{"formula": "ilmenite CdTiO3", "sg": "R-3", "xc": "r²SCAN", "magnetic moment [μB per formula unit]": 0.00}
{"formula": "orthorhombic BaZn2As2", "sg": "Pnma", "xc": "HSE06+D3", "magnetic moment [μB per formula unit]": 0.00}
{"formula": "trigonal GdPtSbO6", "sg": "P312", "xc": "r²SCAN", "magnetic moment per formula unit [μB]": 7.00}
{"formula": "rhombohedral ZrNb7", "sg": "R-3m", "xc": "r²SCAN", "net magnetic moment [μB/formula unit]": 0.00}